First-principles data

ScFeRh2Sb2 in Pmn21 / r2SCAN / nearest neighbours (Fe–Rh) 2.52 Å / nearest neighbours (Rh–Sb) 2.61 Å / nearest neighbours (Sc–Rh) 2.70 Å
monoclinic Ti2NbV2Fe in C2/m, #12, -4.5% biaxial strain parallel to (100) / r2SCAN / lowest optical phonon at the zone centre (negative if imaginary) 121.6 cm⁻¹
hexagonal LuPt2B in P6_222, #180, negative charge carriers (e⁻) / r2SCAN + spin-orbit coupling (remark: The undoped crystal's own electrons and holes change the coefficient by 10 μV/K or more up to 10²⁰ per cm³ at 300 K, up to 10²¹ at 600 K and up to 10²¹ at 900 K, and the second set's often at heavier doping and lower temperature too. Those values, of which some even have their sign reversed, hang on the overlap, and on giving electrons and holes the same relaxation time. r2SCAN can close a real gap. HSE06 gives these bands no gap) / Seebeck coefficient at 300 K (doping 1e+18 per cm³) 14 μV/K / Seebeck coefficient at 300 K (doping 1e+19 per cm³) 13 μV/K / Seebeck coefficient at 300 K (doping 1e+20 per cm³) 10 μV/K / Seebeck coefficient at 300 K (doping 1e+21 per cm³) -31 μV/K
Cs2S in Pnma / HSE03 / calculated smallest direct gap 2.875 eV
cubic Pa6BCl15 in Im-3m, #229 / r2SCAN+rVV10 / formation energy -1.96 eV/atom
rhombohedral Ba4ScIr3O12 in R-3m, #166 / r2SCAN / elastic constant (C11) 185 GPa / elastic constant (C12) 104 GPa / elastic constant (C13) 82.1 GPa / elastic constant (C33) 244 GPa
tetragonal CuScOS in P4/nmm, #129 / r2SCAN shifted to the HSE06 gap / refractive index at long wavelengths 2.67 / electronic permittivity 7.14 / refractive index at 589 nm 2.88 / birefringence at long wavelengths 0.064 / birefringence at 589 nm 0.082 / onset of direct absorption at 1 per μm 2.70 eV
P2_12_12_1 Ag2GeO3(001)/F-43m AlP(110) stack / r2SCAN+rVV10 with HSE06 band edges / valence offset (film less substrate) 0.00 eV / conduction offset (film less substrate) -1.03 eV